DFT results

1. HfO<sub>2</sub> (Pca2<sub>1</sub>), pair made of a Ti substitutional on Hf and an Y substitutional on Hf: r2SCAN (remark: the host may rearrange around Ti_Hf–Y_Hf(+1)) binding energy of the complex (> 0 is attractive) for Ti<sub>Hf</sub><sup>1+</sup> + Y<sub>Hf</sub><sup>0</sup> ⇌ (Ti<sub>Hf</sub>-Y<sub>Hf</sub>)<sup>1+</sup> 0.28 eV
2. Al<sub>2</sub>GeS<sub>4</sub> (Cccm): HSE06 computed band gap 2.9 eV
3. Zn<sub>0.9</sub>Ga<sub>0.1</sub>O<sub>0.76</sub>N<sub>0.19</sub> on top of gallium nitride: dielectric-dependent PBE0 (remark: a learned potential made the glass) computed energy gap of the insulator 2.243 eV
4. LaIr<sub>2</sub>B<sub>2</sub> (Fddd): r2SCAN σ<sub>abs</sub>/V for a small spherical nanoparticle in water at λ = 400–700 nm 9.1 μm²/μm³, σ<sub>abs</sub>/V for a small spherical nanoparticle in water at λ = 700–1350 nm 9.4 μm²/μm³
5. CaZrSb (I4/mmm): r2SCAN+rVV10 zirconium 4d occupation number per atom 3.2, zirconium 4d band centre (filled states only, Fermi level at zero) -1.48 eV, antimony 5s occupation number per atom 1.6, antimony 5s band centre (filled states only, Fermi level at zero) -9.88 eV, antimony 5p occupation number per atom 4.4, antimony 5p band centre (filled states only, Fermi level at zero) -3.09 eV
6. Mg<sub>2</sub>Pt<sub>9</sub>Ru (P4/mmm): MS-B86bl formation energy from the elements -0.4 eV atom⁻¹
7. CaNiMoO(PO<sub>4</sub>)<sub>2</sub> (Pnma): r2SCAN+U m<sub>h</sub>* along b 1.3 m_e, effective mass of holes in the c direction 5.8 m_e
8. Ca<sub>3</sub>Mg<sub>4</sub>Cu<sub>2</sub> (C2/m): r2SCAN shortest Mg–Cu distance 2.66 Å, shortest Ca–Cu distance 2.91 Å
9. ZnWO<sub>3</sub>F<sub>2</sub> (Cmcm): r2SCAN mean atomic volume 13 Å^3/atom
10. Ho<sub>2</sub>ReB<sub>6</sub> (Pbam): r2SCAN ρλ along the worst axis 115 ×10⁻¹⁶ Ω m²
11. zinc (0001) on a layered boron nitride-structured boron nitride (0001) substrate: r2SCAN+rVV10 with HSE06 band edges E<sub>c</sub> − E<sub>F</sub> at the interface 2.88 eV
12. Ba<sub>2</sub>PtPd<sub>3</sub>Ga<sub>4</sub> (C222), Zn substitutional on Pd (5-fold site), 1 in 9: PBEsol substitutional energy 0.9 eV